At the r2SCAN+U level, Y2Mn2O7 (space group Fd-3m, no. 227) shows a total magnetic moment of 6.00 μB per formula unit.

According to r²SCAN, K4TeO5 (space group I4, no. 79) has a total magnetic moment of 0.00 μB per formula unit.

At the r2SCAN+rVV10 level, CsGaPu2Cl8 (space group P2/m) shows a total magnetic moment of 10.00 μB per formula unit.

According to MN15-L, HfV (space group Pm-3m) (remark: another spin order may be lower) has a total magnetic moment of 3.02 μB per formula unit.

At the r²SCAN level, VOs8Al5B4 (space group P4/mmm, no. 123) shows a total magnetic moment of 0.00 μB per formula unit.

According to GGA-PBE, VRh2As12 (space group C2/c, no. 15) has a total magnetic moment of 0.00 μB per formula unit.

At the AM05 level, CoAu (space group P4/nmm, no. 129) (remark: another spin order may be lower) shows a total magnetic moment of 1.66 μB per formula unit.